Calculated properties

zirconium titanium antimonide (ZrTiSb) in Pnma; r²SCAN; N_4d(E_F) of Zr in states/(eV·Zr atom): 0.59; N_3d(E_F) of Ti in states/(eV·Ti atom): 0.77; N_5s(E_F) of Sb in states/(eV·Sb atom): 0.005; N_5p(E_F) of Sb in states/(eV·Sb atom): 0.041
V6NiSi in Pm-3; r²SCAN; N_3d(E_F) of V in states/(eV·V atom): 1.21; N_3d(E_F) of Ni in states/(eV·Ni atom): 0.55; N_3p(E_F) of Si in states/(eV·Si atom): 0.21